Computed values

radium uranium selenide (Ra₃USe₇) [#44] by r2SCAN+rVV10 => distance to the next valence band of its spin 0.10 eV
NiPtF$_{6}$ [Fm$\bar{3}$m, cubic] by r2SCAN+U => distance to the next valence band of its spin 0.00 eV
La$_{6}$IrO$_{12}$ [R$\bar{3}$, rhombohedral] by r²SCAN => distance to the next valence band of its spin 0.00 eV
Ba(O$_{2}$)$_{5}$ [P4/mmm, tetragonal] by r2SCAN+rVV10 => distance to the next valence band of its spin 0.62 eV
V2O3F [Cmcm] by r2SCAN+U => distance to the next valence band of its spin 0.00 eV
FeP$_{2}$O$_{7}$ [Cc, monoclinic] by r2SCAN+U => distance to the next valence band of its spin 0.00 eV
Rb$_{3}$NpCl$_{7}$ [Cm, monoclinic] by r2SCAN+rVV10 => distance to the next valence band of its spin 0.05 eV, distance to the valence top of the other spin 0.19 eV
KNaCuF$_{6}$ [P312, trigonal] by r²SCAN => distance to the next valence band of its spin 0.71 eV, distance to the valence top of the other spin 0.62 eV
RaCrTeO$_{6}$ [C2, monoclinic] by r²SCAN => distance to the next valence band of its spin 0.25 eV
Cs$_{3}$K$_{2}$PuF$_{9}$ [P$\bar{3}$m1, trigonal] by r²SCAN => distance to the next valence band of its spin 0.25 eV, distance to the valence top of the other spin 0.82 eV
RaCoF$_{6}$ [C2/m, monoclinic] by r2SCAN+U => distance to the next valence band of its spin 0.02 eV
RaFeIO6 [P312] by r²SCAN => distance to the next valence band of its spin 0.08 eV